{"formula": "InMnLi2S4", "sg": "P2/m, #10", "xc": "r2SCAN", "resistivity times mean free path along worst axis [×10⁻¹⁶ Ω m²]": 78.0, "spin polarisation of current [%]": 100}
{"formula": "Hg2GeSiP4", "sg": "I-4, #82", "case": "temp. 300 K", "xc": "r2SCAN", "lattice thermal conductivity [W/(m K)]": 2.5, "isotopically pure lattice thermal conductivity [W/(m K)]": 2.5, "lattice thermal conductivity in 100 nm grains [W/(m K)]": 1.4, "lattice thermal diffusivity [mm²/s]": 1.5, "isochoric heat capacity [MJ/(m³ K)]": 1.67, "heat capacity weighted anharmonic linewidth percent of frequency": 1.2}
{"formula": "CoGe2", "sg": "Fm-3m", "xc": "PBEsol", "volume [Å³ per atom]": 14.6}
{"formula": "VOF3", "sg": "P2_1/c, #14", "xc": "r2SCAN+rVV10", "bulk modulus [GPa]": 21}